At the r2SCAN level, Ga3Fe (P42/mnm) shows a cell volume V (16 atoms) of 248.3 Å³.
According to r2SCAN, Pd4Ca3 (R-3) has a unit cell volume (hexagonal axes, Z = 6) of 866.0 Å³ and a volume per atom of 20.62 Å³.
According to r2SCAN+D3(BJ), In2Sb4S8ClF (Cm) has a unit cell volume of 762.5 Å³, a number of formula units Z of 2 and a volume per atom of 23.83 Å³.
At the r2SCAN+SOC level, Mo3CrN4 (P-6m2) shows a cell volume V of 75.95 Å³, a number of atoms in the cell of 8 and a volume per atom of 9.494 Å³.
At the SevenNet-0 (machine-learned potential) level, Pd4Zr3Sb2As2 (I-42m) shows a unit-cell volume of 469.5 Å³, a number of atoms in the cell of 22 and a volume per atom of 21.34 Å³.
According to rev-vdW-DF2, GeBiSbS4 (R3m) has a conventional cell volume (hexagonal axes, 21 atoms) of 501.8 Å³ and a volume per atom of 23.89 Å³.
According to r2SCAN+rVV10, NbCrP3 (P21/m) has a unit cell volume (20 atoms) of 303.4 Å³.
At the r2SCAN level, PtPd4Li5 (R-3m) shows a conventional cell volume (hexagonal axes) of 410.4 Å³, a number of formula units Z of 3 and a volume per atom of 13.68 Å³.
According to r2SCAN, La2SrBaF10 (C2) has a unit-cell volume of 442.1 Å³, a number of formula units Z of 2 and a volume per atom of 15.79 Å³.
At the LDA level, Ag2ZnPbS4 (I-4) shows a volume of the unit cell (Z = 2) of 355.4 Å³.
At the PET-OMat-S (machine-learned potential) level, MgCdGe2BiAs3 (P1) shows a volume of the conventional unit cell (8 atoms) of 225.0 Å³ and a volume per atom of 28.13 Å³.
At the HSE06 level, Al3B2As5 (Imm2) shows a unit cell volume of 377.4 Å³ and a number of atoms in the cell of 20.
According to r2SCAN+rVV10, Mn3N4 (P-3m1) has a conventional cell volume of 74.27 Å³ and a number of formula units Z of 1.
According to r2SCAN+rVV10, Fe2SBr2 (Cm) has a volume of the conventional unit cell of 619.5 Å³ and a number of atoms in the cell of 30.
At the CHGNet 0.3.0 (machine-learned potential) level, PtSi (C2/m) (remark: doubtful: it relaxed to a cell whose proportions differ from the given one's by over 8%) shows a cell volume V of 132.0 Å³, a number of formula units Z of 4 and a volume per atom of 16.50 Å³.
At the MACE-MPA-0 (machine-learned potential) level, ZrIrAuIn (F-43m) shows a unit cell volume (16 atoms) of 298.4 Å³.
According to r2SCAN, ZnRhTi (P-3m1) has a volume of the conventional unit cell (Z = 2) of 86.52 Å³.
At the MACE-MPA-0 (machine-learned potential) level, Zr2SrBaO6 (Fm-3m) shows a volume of the conventional unit cell of 604.1 Å³ and a number of atoms in the cell of 40.
At the r2SCAN level, CdSiB2O6 (R-3) shows a unit cell volume (hexagonal axes) of 273.9 Å³ and a number of atoms in the cell of 30.
According to r2SCAN, MoSnO4 (P213) has a volume of the conventional unit cell of 393.4 Å³ and a number of atoms in the cell of 24.
According to r2SCAN, ReNaO4 (I41/a) has a unit-cell volume (24 atoms) of 330.7 Å³.
According to AM05, Sc3AgAl3Ge2 (P-62m) has a volume of the unit cell of 158.6 Å³ and a number of atoms in the cell of 9.
According to r2SCAN+rVV10, AgLa3O (Cmcm) has a cell volume (20 atoms) of 505.4 Å³.
According to PET-OMat-S (machine-learned potential), Sn2AuCu9 (P4/mmm) has a unit cell volume of 169.5 Å³ and a number of formula units Z of 1.
At the PBE+D3(BJ) level, HgCuBr2 (P-4m2) shows a volume of the conventional unit cell of 103.0 Å³ and a number of atoms in the cell of 4.
According to HSE06, double perovskite EuBa2SbO6 has a unit cell volume (Z = 4) of 611.6 Å³.
At the PET-OMAD-S (machine-learned potential) level, ordered Hf0.5Ti0.5N (P-6m2) shows a cell volume V (4 atoms) of 41.37 Å³.
At the r2SCAN level, Ga2Hf4CN (P-3m1) shows a cell volume (8 atoms) of 126.3 Å³.
At the r2SCAN level, CeTeCl (P4/nmm) shows a cell volume V of 168.3 Å³ and a number of formula units Z of 2.
According to PET-OMAD-S (machine-learned potential), anatase TiO2 has a cell volume V (Z = 4) of 135.5 Å³.
According to r2SCAN, GaScF6 (R-3) has a unit-cell volume (hexagonal axes, Z = 3) of 318.1 Å³ and a volume per atom of 13.26 Å³.
According to r2SCAN, VPaB4 (Pbam) has a cell volume of 246.5 Å³ and a number of formula units Z of 4.